## hexagonal AuGeSr (P63/mmc)
r²SCAN results
net magnetization: 0.1 μB/atom

## orthorhombic CuInSSe (I212121)
HSE06 results
net magnetization: 0.0 μB/atom

## K3Na3FeCl8 (C2/m)
r²SCAN+U+rVV10 results
net magnetization: 0.3 μB/atom

## rhombohedral Cr2GeNiO6 (R3)
r²SCAN+U results
net magnetization: 0.4 μB/atom

## RhPdAg4 (Pmmm)
HSE06 results
net magnetization: 0.1 μB/atom

## tetragonal FeTa5 (P4/mmm), -2.4% biaxial strain in the (100) plane
mBEEF results
net magnetization: 0.1 μB/atom

## NaSr2PuTe4 (P2/m)
r²SCAN+rVV10 results
net magnetization: 0.0 μB/atom

## monoclinic Cl4F2RuTl2 (C2/m)
r²SCAN+rVV10 results
net magnetization: 0.0 μB/atom

## orthorhombic Cd4Se3Te (Pmm2)
r²SCAN results
net magnetization: 0.0 μB/atom

## hexagonal Ba2Ge5O18Si3 (P-6)
r²SCAN results
net magnetization: 0.0 μB/atom

## rhombohedral CCr2Rh (R3m)
r²SCAN results
net magnetization: 0.0 μB/atom

## CoNiCu (P3m1), at 12 GPa
LDA results
net magnetization: 0.6 μB/atom

## triclinic Na4O12OsSn2V (P-1)
r²SCAN results
remark: the magnetic order is undecided
net magnetization: 0.1 μB/atom

## tetragonal CoScZnZr (P4mm), +3% shear strain between [001] and [100]
r²SCAN results
net magnetization: 0.2 μB/atom

## Mn3PS8 (R-3m)
r²SCAN+rVV10 results
net magnetization: 0.0 μB/atom

## LiNb7O12 (P21/c)
r²SCAN results
net magnetization: 0.0 μB/atom